Task: estimate the HISS result for MnHfBr6 (space group R-3, rhombohedral).
Answer: cell volume (hexagonal axes, Z = 3) 700.5 Å³

Task: estimate the DFT-LDA result for Cs2POF5 (space group I4mm).
Answer: cell volume (Z = 2) 323.4 Å³

Q: What does r2SCAN+rVV10 give for SiNF (space group Pmn21, orthorhombic)?
A: The cell volume is 67.32 Å³ and the number of formula units Z is 2.

Task: estimate the r2SCAN+rVV10 result for ScCo2CSi (space group Fmm2).
Answer: cell volume 219.4 Å³ and number of atoms in the cell 20

Task: estimate the r2SCAN+rVV10 result for In15WSe16S8 (space group Cm, monoclinic).
Answer: cell volume 2582 Å³ and number of atoms in the cell 80

Task: estimate the r2SCAN0 result for Cs4Na2SbP (space group P-6m2).
Answer: cell volume 334.1 Å³, number of formula units Z 1 and volume per atom 41.77 Å³

Q: What does DFT (PBE) give for chalcopyrite lithium indium telluride?
A: The cell volume (Z = 4) is 545.4 Å³.

Q: What does r2SCAN meta-GGA give for BaCoTe3 (space group P21/c, monoclinic)?
A: The cell volume is 629.8 Å³ and the number of formula units Z is 4.

Q: What does r2SCAN meta-GGA give for YbSbO4 (space group P-1, triclinic)?
A: The cell volume is 292.1 Å³, the number of formula units Z is 4 and the volume per atom is 12.17 Å³.

Q: What does PBE+D3(BJ) give for BiSbS2I2 (space group Pmn21, orthorhombic)?
A: The cell volume (Z = 2) is 352.6 Å³.

Q: What does rev-vdW-DF2 give for CsN2 (space group I4/mmm, tetragonal)?
A: The cell volume (6 atoms) is 152.0 Å³.

Task: estimate the DFT (PBEsol) result for ScAlN2 (space group P4/mmm, tetragonal).
Answer: cell volume 39.74 Å³ and number of formula units Z 1

Task: estimate the r2SCAN+rVV10 result for columbite-type tin dioxide.
Answer: cell volume (Z = 4) 141.4 Å³

Q: What does r2SCAN+rVV10 give for Rb2Sn2O3 (space group R-3m, rhombohedral)?
A: The cell volume (hexagonal axes) is 475.2 Å³ and the number of formula units Z is 3.

Q: What does r2SCAN meta-GGA give for Li4InF7 (space group F-43m)?
A: The cell volume (Z = 4) is 609.1 Å³.

Q: What does DFT (PBE) give for tin carbide (space group Cm, monoclinic)?
A: The cell volume (Z = 6) is 222.4 Å³.